DFT results

CuCdAlS3 (Cm) by the study of doping limits (r2SCAN+rVV10, against HSE06's band edges) -> n-type doping limit below the CBM 0.59 eV, p-type doping limit relative to the valence band maximum -0.07 eV